First-principles data

Calculations on Al2CPr2Ru2 (C2/m) with r²SCAN+SOC (remark: another spin order may be lower) yield a total spin moment of 4.42 μB per formula unit.
Calculations on CaZrSi (P4/nmm) with DFT-r2SCAN yield a total spin moment of 0.44 μB per formula unit.
Calculations on Bi3O5 (C2/m) with DFT-r2SCAN yield a total spin moment of 0.00 μB per formula unit.
Calculations on RuAg (P-6m2) with DFT-PBE (remark: doubtful; another spin order may be lower) yield a total spin moment of 0.97 μB per formula unit.
Calculations on OsRe3YZr (R3m) with DFT-r2SCAN yield a total spin moment of 0.00 μB per formula unit.
With SOGGA, we obtain for GdPd2Si3 (P6/mmm) (remark: another spin order may be lower) a total spin moment of 6.85 μB per formula unit.
With DFT-r2SCAN, we obtain for Hf4Ir3V (I4/mmm) a total spin moment of 0.92 μB per formula unit.
With r²SCAN+rVV10, we obtain for BrGa3I2 (Cm) a total spin moment of 0.00 μB per formula unit.
With r²SCAN+rVV10, we obtain for YGaTe2 (R-3m) a total spin moment of 0.00 μB per formula unit.
Calculations on Cr3Mg2S8Sc (R-3m) with DFT-r2SCAN yield a total spin moment of 0.00 μB per formula unit.
Calculations on PrS6Y3 (P2_1/m) with r²SCAN+rVV10 (remark: 4f moments left out) yield a total spin moment of 0.00 μB per formula unit.
With r²SCAN+rVV10, we obtain for LaVP2 (Pnma) a total spin moment of 0.00 μB per formula unit.